Simulation summary

Mn4Se3S (Pm-3m) by r2SCAN+rVV10 -> net magnetic moment μ 0.0 μB/atom
2H-gallium(II) sulfide, free-standing 2D crystal, 4-layer stack by LDA -> cleavage energy 0.2 J/m2